Simulation summary

According to PET-OMat-S (machine-learned potential), orthorhombic CrB has a conventional cell volume of 66.66 Å³ and a number of atoms in the cell of 8.